Computed values

Formula & Space group & Theory & Remark & Result \\
\hline
SmBi2O4I & P4/mmm & r2SCAN+rVV10 & - & conventional cell volume (Z = 1) 149.4 Å³ \\
NiRb$_2$BrCl$_2$I & Amm2 & DFT-r2SCAN & - & conventional cell volume (14 atoms) 492.6 Å³ \\
CaSrSbH & Cmcm & DFT-HSE06 & - & conventional cell volume (16 atoms) 417.1 Å³; volume per atom 26.07 Å³ \\
NaCl-type WN & - & DFT-PBEsol & - & conventional cell volume 80.44 Å³; number of atoms in the cell 8 \\
KV2O5 & Pmmn & PBE+U & - & conventional cell volume 247.4 Å³; number of formula units Z 2 \\
GaZn$_2$Te$_4$ & I-42m & r2SCAN+rVV10 & - & conventional cell volume 409.5 Å³; number of formula units Z 2; volume per atom 29.25 Å³ \\
BaGe$_2$Se$_5$ & Fd-3m & r2SCAN+rVV10 & - & conventional cell volume (Z = 16) 3828 Å³ \\
Zn$_3$BeSeTe$_3$ & Pmm2 & r2SCAN+D3(BJ) & - & conventional cell volume (8 atoms) 200.1 Å³ \\
Ni$_2$TbB$_2$ & C2/c & DFT-r2SCAN & - & conventional cell volume 240.8 Å³; number of formula units Z 4 \\
MgHg$_5$S$_4$Te$_2$ & P3m1 & DFT-HSE06 & - & conventional cell volume (12 atoms) 340.4 Å³ \\
AuPtLaAl & R3m & DFT-r2SCAN & - & conventional cell volume (hexagonal axes, Z = 3) 261.6 Å³ \\
GaCo$_7$Y$_4$ & R-3m & DFT-r2SCAN & - & conventional cell volume (hexagonal axes) 580.0 Å³; number of formula units Z 3 \\
VZrF$_6$ & I4/mmm & DFT-PBEsol & - & conventional cell volume (Z = 2) 263.8 Å³; volume per atom 16.48 Å³ \\
WZrS2Se2 & P3m1 & GFN1-xTB (tight binding) & doubtful: it relaxed to a cell whose proportions differ from the given one's by over 8% & conventional cell volume (6 atoms) 119.1 Å³ \\
Al$_5$CuRu$_2$IrCo & Pm & DFT-PBEsol & - & conventional cell volume (10 atoms) 128.2 Å³; volume per atom 12.82 Å³ \\
Ag$_2$Sr$_2$O$_3$ & P-1 & DFT-r2SCAN & - & conventional cell volume 129.6 Å³; number of formula units Z 1 \\
ordered PbSe$_{0.5}$Te$_{0.5}$ & Imma & DFT-PBEsol & - & conventional cell volume 986.5 Å³; number of atoms in the cell 32 \\
Zn2Ga2O5 & R3m & DFT-HSE06 & - & conventional cell volume (hexagonal axes, 27 atoms) 295.1 Å³; volume per atom 10.93 Å³ \\
Fe$_6$NbSi$_6$ & P6/mmm & DFT-PBEsol & - & conventional cell volume (13 atoms) 152.3 Å³ \\
SBr$_2$ & I4$_1$md & r2SCAN+rVV10 & - & conventional cell volume 378.7 Å³; number of formula units Z 4 \\
Pr7C3I10 & P-1 & r2SCAN+rVV10 & - & conventional cell volume (40 atoms) 1353 Å³; volume per atom 33.83 Å³ \\
ZrTaHf & P3m1 & DFT-PBEsol & - & conventional cell volume (Z = 1) 60.50 Å³ \\
Co$_9$LaSi$_4$ & I4/mcm & DFT-r2SCAN & - & conventional cell volume (56 atoms) 693.3 Å³; volume per atom 12.38 Å³ \\
anti-CdI2-type Ta$_2$C & - & DFT-PBEsol & - & conventional cell volume (3 atoms) 40.83 Å³ \\
GaAlMgGeN$_4$ & Ima2 & DFT-r2SCAN & - & conventional cell volume (Z = 4) 364.6 Å³ \\
Ca2CuSnN & P4/mmm & r2SCAN+D3(BJ) & - & conventional cell volume 97.98 Å³; number of formula units Z 1 \\
MoW$_5$V$_6$ & Immm & DFT-r2SCAN & - & conventional cell volume 345.4 Å³; number of formula units Z 2 \\
Sc$_2$AsBrCl & P3m1 & r2SCAN+rVV10 & - & conventional cell volume (Z = 1) 115.7 Å³ \\
SnGeO4 & Cmmm & DFT-PBEsol & - & conventional cell volume 129.4 Å³; number of formula units Z 2 \\
MgSrSF$_2$ & P4mm & DFT-PBEsol & - & conventional cell volume (Z = 1) 86.14 Å³ \\
Y$_2$O$_3$ & P2$_1$/m & DFT-PBE & - & conventional cell volume (Z = 4) 278.6 Å³ \\
Zr2TcH6 & I4/mmm & DFT-PBEsol & - & conventional cell volume (18 atoms) 144.9 Å³ \\